Calculated properties

Q: What does PBEsol give for Pb3Ge3S2Se2Te2 (No. 8) (remark: without LO-TO splitting)?
A: The highest phonon wavenumber at q = 0 (without LO–TO splitting) is 225 cm-1.

Q: What does r2SCAN+U give for Pu2CdK3O9 (No. 8)?
A: The energy above the hull (EAH) is 59 meV/atom and the theoretical density is 6.30 g/cm³.

Q: What does r²SCAN give for Ca2Pd3CuSb4 (P-4m2)?
A: The ε_2^inter(0.5 eV) is 79, the ε_2^inter(0.75 eV) is 40, the ε_2^inter(1 eV) is 31, the ε_2^inter(1.25 eV) is 19, the ε_2^inter(1.5 eV) is 12 and the ε_2^inter(2 eV) is 5.9.

Q: What does r2SCAN+rVV10 give for Ga3InK2I6 (No. 12)?
A: The distance between the nearest gallium and iodine atoms is 3.27 Å, the distance between the nearest potassium and iodine atoms is 3.44 Å and the distance between the nearest indium and iodine atoms is 3.45 Å.

Q: What does r²SCAN give for SnPtYLi (No. 216)?
A: The C11 is 152 GPa, the C12 is 77.2 GPa and the C44 is 71.5 GPa.

Task: estimate the r2SCAN+rVV10 result for C12H14Cl4N2O2U (No. 2).
Answer: C45 2.8 GPa, C46 -2.9 GPa and C56 -7.3 GPa

Task: estimate the r²SCAN result for Ni3AsP (No. 14).
Answer: 3d-projected electron count per Ni site in the occupied bands 8.8, mean energy of the filled nickel 3d states measured from the Fermi level -2.55 eV, 4s-projected electron count per As site in the occupied bands 1.7, mean energy of the filled arsenic 4s states measured from the Fermi level -11.68 eV, 4p-projected electron count per As site in the occupied bands 3.6 and mean energy of the filled arsenic 4p states measured from the Fermi level -4.21 eV

Q: What does r2SCAN with HSE06 band edges give for Hf_{Zr} in Zr3HfO8 (No. 121) (4d site at (0, 0.5, 0.25)) (remark: Its formation energy is below zero at every Fermi level, so either the crystal takes up this defect in bulk, or a competing phase that would limit it isn't listed)?
A: The zero-phonon transition energy for electron capture by the q = +2 defect is 4.14 eV, the relaxation energy E_rel (electron capture, initial charge +2) is 3.46 eV, the avg. phonon energy (e⁻ capture at q = +2) is 68 meV, the lower limit of the Huang-Rhys parameter for electron capture at q = +2 is 50.6 and the classical ΔE_b for nonradiative electron capture at charge +2 is 0.03 eV.

Task: estimate the DD-RSH-CAM result for Br on Te's site in TiGeTe6 (C2/m) (site 4i at 0.35 0 0.98).
Answer: (0/+) level relative to the valence band maximum 0.52 eV and (0/+) level's depth below the conduction band minimum 0.00 eV

Task: estimate the r2SCAN+U result for FeMnP4O12 (No. 15).
Answer: distance between the nearest phosphorus and oxygen atoms 1.47 Å, distance between the nearest iron and oxygen atoms 2.03 Å and distance between the nearest manganese and oxygen atoms 2.09 Å

Task: estimate the r²SCAN result for Ta2HfB6 (No. 191).
Answer: ε_2^inter(3 eV) 8.4 and ε_2^inter(5 eV) 10

Q: What does r²SCAN give for SnVSb (No. 70)?
A: The C11 is 179 GPa, the C12 is 30.2 GPa, the C13 is 20.4 GPa, the C22 is 164 GPa, the C23 is 24.8 GPa and the C33 is 161 GPa.

Q: What does r2SCAN+rVV10 give for GaAlSb2 (R3m)?
A: The maximum phonon frequency is 335 cm-1, the zone-center wavenumber ν_LO of the highest longitudinal mode is 332 cm-1, the average phonon frequency ⟨ω⟩ is 174 cm-1, the equivalent Debye temperature for the first phonon frequency moment is 333 K, the width of the largest phonon bandgap is 76 cm-1 and the zero-point energy is 32.3 meV/atom.

Q: What does r2SCAN with HSE06 band edges give for Mo_{Al} in 2H-AlN?
A: The emission FWHM at 300 K for electron capture in charge state +2 is 0.66 eV.

Q: What does r²SCAN give for USi2 (No. 141) (remark: in its own antiferromagnetic order)?
A: The magnetic moment per atom is 0.0 μB per atom.

Task: estimate the r2SCAN+rVV10 and r2SCAN result for ZrScAgSe4 (No. 74).
Answer: strongest infrared line wavenumber 116 cm-1, I_IR of the strongest band 978 km/mol, total intensity of the IR-active modes 3461 km/mol and highest longitudinal-optic (LO) polar mode frequency 288 cm-1

Q: What does optB88-vdW give for Te_{Se}^{0} (site 4 of 7) in MoW3Se7Te (No. 6) (calculated in a cell of 24 atoms)?
A: The computed width of the largest electronic gap close to E_F is 0.819 eV and the computed E_gap (HOMO-LUMO) is 0.819 eV.

Q: What does MS0 give for CsCl-type CoSi (No. 221)?
A: The atomic volume is 11 Å3/atom.

Q: What does r²SCAN give for LaWMoSi2C (Pmmm)?
A: The Fermi-level density of states g(E_F) in the presence of SOC is 0.40 per eV per atom.

Q: What does r2SCAN+rVV10 give for Al0.6Ba0.4O1.3 glass (remark: a learned potential made the glass)?
A: The mass per unit volume is 4.17 g/cm³.

Q: What does r²SCAN give for TiP (No. 194)?
A: The bulk elastic modulus is 146 GPa.

Q: What does r2SCAN + SOC give for HfNiSi (Pnma) (remark: The undoped crystal's own electrons and holes change the coefficient by 10 μV/K or more up to 10²⁰ per cm³ at 300 K, up to 10²¹ at 600 K and up to 10²¹ at 900 K, and the second set's often at heavier doping and lower temperature too. Those values, of which some even have their sign reversed, hang on the overlap, and on giving electrons and holes the same relaxation time. HSE06 gives these bands no gap)?
A: The intrinsic a-axis conductivity per unit relaxation time (σ_a/τ) at T = 300 K is 20 ×10¹⁸ per Ω m s, the intrinsic a-axis conductivity per unit relaxation time (σ_a/τ) at T = 600 K is 24 ×10¹⁸ per Ω m s, the intrinsic a-axis conductivity per unit relaxation time (σ_a/τ) at T = 900 K is 29 ×10¹⁸ per Ω m s, the undoped conductivity σ along lattice vector b divided by scattering time τ at 300 K is 29 ×10¹⁸ per Ω m s, the undoped conductivity σ along lattice vector b divided by scattering time τ at 600 K is 37 ×10¹⁸ per Ω m s and the undoped conductivity σ along lattice vector b divided by scattering time τ at 900 K is 48 ×10¹⁸ per Ω m s.

Q: What does r²SCAN give for Rh5Cr2Mo (No. 139)?
A: The magnetic moment per atom is 0.0 μB per atom.

Task: estimate the r2SCAN with HSE06 band edges result for As on P's site in RhSbP (P21/c) (in the growth that favours it most).
Answer: defect formation energy E^f for a mid-gap Fermi level 0.11 eV